According to HSE06+D3(BJ), ICl in P21/c (remark: without LO-TO splitting) has a highest optical phonon frequency at Γ of 354 cm^-1.
According to r2SCAN+rVV10, tetragonal RhCu2Al in P4mm has a computed bandgap of 0.0 eV.
At the r²SCAN level, monoclinic Sc3RuC4 in C2/m shows a shortest C–C distance of 1.42 Å, a shortest Ru–C bond length of 2.20 Å and a shortest Sc–C bond length of 2.35 Å.
According to r²SCAN, BeGe in P213 has a ΔEf of 0.6 eV atom⁻¹.